Simulation summary

Mo<sub>2</sub>S<sub>8</sub>TaW (space group Cm) | GFN1-xTB (tight binding) | conventional cell volume 411.1 Å³ | number of atoms in the cell 24
Ag<sub>5</sub>S<sub>4</sub>Sb (space group Cmc2<sub>1</sub>) | GGA-PBE | conventional cell volume (40 atoms) 892.4 Å³ | volume per atom 22.31 Å³
As<sub>8</sub>Be<sub>7</sub>Mg<sub>5</sub> (space group P3m1) | r²SCAN+rVV10 | conventional cell volume 329.0 Å³ | number of formula units Z 1
Ir<sub>2</sub>Sn<sub>3</sub> (space group C2/c) | PET-OMAD-S (machine-learned potential) | conventional cell volume 425.8 Å³ | number of atoms in the cell 20